{"formula": "trigonal Cs₂NaCrI₆", "sg": "P3̄m1, trigonal", "xc": "r2SCAN+rVV10", "density [g/cm³]": 4.52, "energy above competing phases [meV/atom]": 17, "cohesive energy [eV/atom]": 2.79}
{"formula": "orthorhombic CoPd₂", "sg": "Immm, orthorhombic", "xc": "GGA-PBE", "density [g/cm³]": 10.70, "energy above competing phases [meV/atom]": 30, "cohesive energy [eV/atom]": 4.12, "states at Fermi level [per eV per atom]": 0.92}
{"formula": "mu-phase W₆Co₇", "xc": "GGA-PBE", "density [g/cm³]": 15.11, "energy above competing phases [meV/atom]": 17, "cohesive energy [eV/atom]": 6.63, "states at Fermi level [per eV per atom]": 0.83}
{"formula": "PbThV2O8", "sg": "I-4", "xc": "r²SCAN", "density [g/cm³]": 6.94, "cohesive energy [eV/atom]": 6.22}